First-principles data

With r2SCAN meta-GGA, we obtain for MgGdPtGe2 (space group #119) a cell volume of 188.6 Å³ and a number of atoms in the cell of 10.
With DFT (PBEsol), we obtain for Bi2Te3 (bismuth telluride) (space group #167) a cell volume (hexagonal axes, 30 atoms) of 1118 Å³.
Calculations on HoH2Br (space group #166) with r2SCAN+rVV10 yield a cell volume (hexagonal axes, 24 atoms) of 364.8 Å³ and a volume per atom of 15.20 Å³.
With r2SCAN meta-GGA, we obtain for Th3Ga2S2 (space group #166) a cell volume (hexagonal axes, Z = 6) of 966.0 Å³.
With PBEsol+D3(BJ), we obtain for AuAg (space group Pmma) a cell volume of 64.59 Å³, a number of atoms in the cell of 4 and a volume per atom of 16.15 Å³.
With r2SCAN meta-GGA, we obtain for YZr3N4 (space group #65) a cell volume (Z = 2) of 201.3 Å³.
Calculations on LaCu2 (space group #191) with PW91 yield a cell volume of 63.04 Å³, a number of atoms in the cell of 3 and a volume per atom of 21.01 Å³.
Calculations on PbSnZn2Te4 (space group C2/m) with HSE06 hybrid DFT yield a cell volume (Z = 2) of 451.0 Å³.